First-principles data

r2SCAN meta-GGA gives Ge3N4 (I-43d) an energy per atom referenced to the P63/m structure of 56.97 meV per atom.